Calculated properties

monoclinic GdSc15O24 (Pm) by DFT-r2SCAN (remark: the magnetic order is undecided) => magnetic moment 7.00 μB/formula unit
triclinic OsP3 (P-1) by DFT-r2SCAN => magnetic moment 0.00 μB per formula unit
tetragonal YSc2Pd3 (P4/mmm) by DFT-r2SCAN => net moment per formula unit 0.00 μB
Ba2NiCuSb2 (P-6m2) by r2SCAN+rVV10 => magnetic moment 0.13 μB/formula unit
tetragonal PrFe4B4 (P4_2/n) by DFT-PBE (remark: 4f moments left out) => total spin moment per formula unit 0.6 μB
orthorhombic CoPd2Ni3 (Amm2) by WC (remark: another spin order may be lower) => total spin moment per formula unit 4.63 μB
orthorhombic Pb5HfMn4O15 (Cmm2) by PBE+U (remark: another spin order may be lower) => magnetic moment 12.15 μB/formula unit
tetragonal BaAg2Sn2 (I4/mmm) by DFT-r2SCAN => net magnetisation 0.00 μB per formula unit
triclinic CuC2N2O2 (P-1) by optB86b-vdW+SOC (remark: not the ground state) => total magnetic moment per formula unit 0.07 μ_B
tetragonal Cu2ZnO2 (P4_12_12) by DFT-r2SCAN => magnetic moment 0.00 μB per formula unit
SrMg8Cd7Te4Se12 (P1) by HSEsol => total magnetic moment per formula unit 0.00 μ_B
monoclinic NaBaPdF6 (C2) by DFT-r2SCAN => total magnetic moment per formula unit 1.00 μ_B
triclinic BaGa2SiSe6 (P1) by HSEsol => net moment per formula unit 0.00 μB
orthorhombic Re2RuOs2 (Ama2) by DFT-r2SCAN => total spin moment 0.00 μB per formula unit
hexagonal AgRu (P-6m2) by AM05 => magnetic moment 0.00 μB/formula unit
cubic Fe2HfO4 (Fd-3m) by DFT-PBE (remark: another spin order may be lower) => magnetic moment per formula unit 8.00 μB